## NbW2 (Cmcm, No. 63)
PET-MAD-S 1.6 (machine-learned potential) results
unit cell volume (12 atoms): 199.8 Å³
volume per atom: 16.65 Å³

## tetragonal BaNi2As2 (I4/mmm)
PBEsol results
unit cell volume: 192.7 Å³
number of atoms in the cell: 10

## Sr2AgIn (Fm-3m)
r2SCAN results
unit cell volume (Z = 4): 508.3 Å³

## InGaN2 (R-3m, No. 166)
r2SCAN results
unit cell volume (hexagonal axes): 132.4 Å³
number of formula units Z: 3

## PdSi (P213, No. 198)
PBE results
unit cell volume (Z = 4): 116.3 Å³
volume per atom: 14.53 Å³

## Sn2Nb (Fddd, No. 70)
r²SCAN+rVV10 results
unit cell volume: 1069 Å³
number of atoms in the cell: 48

## AgCsI2 (P4/nmm, No. 129)
MS0 results
unit cell volume: 348.0 Å³
number of atoms in the cell: 8

## AgCu3P8 (P21, No. 4)
r2SCAN results
unit cell volume: 400.6 Å³
number of formula units Z: 2

## MnAsS (Pnma, No. 62)
WC results
remark: not the ground state
unit cell volume: 237.6 Å³
number of atoms in the cell: 12

## iron pyrite (FeS2)
HSEsol results
unit cell volume: 153.4 Å³
number of formula units Z: 4

## BaAu2SnSeS3 (P1)
PBEsol results
unit cell volume: 208.9 Å³
number of formula units Z: 1

## SnAgNd (P63mc, No. 186)
r2SCAN results
unit cell volume (Z = 2): 156.9 Å³